Simulation summary

Crystal & Space group & Case & Theory & Harmonic heat capacity at 298 K by a learned potential [J/(mol K)] \\
\hline
LiLaS$_2$ & P3m1 & - & a learned potential, harmonic, at constant volume, on a structure that the potential relaxed and DFT didn't & 91.2 \\
LiGdReH$_6$ & F$\bar{4}$3m & element: H & a learned potential, harmonic, at constant volume, on a structure that the potential relaxed and DFT didn't & 125.1 \\
Gd6PdGa3 & Immm & - & a learned potential, harmonic, at constant volume, on a structure that the potential relaxed and DFT didn't & 244 \\
Ti$_4$N$_5$ & I4/m & - & a learned potential, harmonic, at constant volume, on a structure that the potential relaxed and DFT didn't & 160.2 \\
SrS3O10 & P1 & - & a learned potential, harmonic, at constant volume, on a structure that the potential relaxed and DFT didn't & 220 \\